MgY2HfO6 [R3, no. 146] | HSE06 hybrid DFT | cell volume V (hexagonal axes) 381.5 Å³ | number of formula units Z 3
TaSbO5 [P2/m, no. 10] | DFT (PBEsol) | unit cell volume (14 atoms) 191.0 Å³
AlWCAs [P3m1, no. 156] | r2SCAN meta-GGA | volume of the unit cell 64.02 Å³ | number of formula units Z 1
K7Na8MoC16 [Pm] | r2SCAN meta-GGA | unit-cell volume (Z = 1) 614.7 Å³
AlGa3P2AsSb [Pmm2, no. 25] | PBEsol+D3(BJ)-ATM+SOC | volume of the conventional unit cell (8 atoms) 177.1 Å³ | volume per atom 22.14 Å³
Hf10Ga3C6 [Pm] | r2SCAN meta-GGA | unit cell volume 302.7 Å³ | number of formula units Z 1
MgHg3S4 [P3m1, no. 156] | DFT (PBEsol) | cell volume 197.3 Å³ | number of formula units Z 1 | volume per atom 24.66 Å³
Li2IrO3 [C2/m, no. 12] | DFT (PBEsol) | unit-cell volume (24 atoms) 305.6 Å³
Li2FeSnO4 [C2/c, no. 15] | r²SCAN+U | unit cell volume (Z = 4) 326.7 Å³
TiSiC2 [R3m, no. 160] | DFT (PBEsol) | cell volume (hexagonal axes) 139.6 Å³ | number of atoms in the cell 12 | volume per atom 11.63 Å³
La2Nb3C5 [Pmmn, no. 59] | r2SCAN meta-GGA | cell volume 305.6 Å³ | number of atoms in the cell 20
SnSi3 [Fmm2] | PET-MAD-S 1.6 (machine-learned potential) | conventional cell volume 396.3 Å³ | number of formula units Z 4
Bi2O2Se [I4/mmm, no. 139] | r2SCAN meta-GGA | unit-cell volume (10 atoms) 186.1 Å³
CsSmCdSe3 [Cmcm, no. 63] | PBE0 | conventional cell volume (24 atoms) 796.3 Å³
OsRhPtNi [Pmmm, no. 47] | SevenNet-0 (machine-learned potential) | cell volume V 55.50 Å³ | number of atoms in the cell 4 | volume per atom 13.88 Å³
ScN [Fm-3m, no. 225] | DFT-LDA | unit cell volume (Z = 4) 86.83 Å³
InAl3B4N8 [Pmm2, no. 25] | PBE+D3(BJ) | unit cell volume 176.8 Å³ | number of formula units Z 1
CsGdZnPo3 [Cmcm, no. 63] | r²SCAN+rVV10 | volume of the unit cell 914.2 Å³ | number of formula units Z 4
LuAlO3 [Imma] | rev-vdW-DF2 | volume of the unit cell 201.1 Å³ | number of formula units Z 4 | volume per atom 10.05 Å³
anti-CdCl2-type Cs2O [R-3m, no. 166] | HSE06+D3 | cell volume (hexagonal axes) 276.2 Å³ | number of atoms in the cell 9
TaMo15 [Pm-3m, no. 221] | HSE06 hybrid DFT | cell volume 248.4 Å³ | number of formula units Z 1
K3NbSe2Te2 [Fmm2, no. 42] | PET-OMat-S (machine-learned potential) | conventional cell volume (32 atoms) 1209 Å³
YBi3O2S4 [Cm, no. 8] | DFT-LDA | unit cell volume (20 atoms) 405.5 Å³
TbNi2Si6 [Cmcm] | r2SCAN meta-GGA | unit cell volume (36 atoms) 550.4 Å³